Simulation summary

At the PBEsol+DMFT level, Pd4Au2Ag3 (C2/m) shows an electronic heat capacity coefficient γ of 4.959 mJ/(mol K²).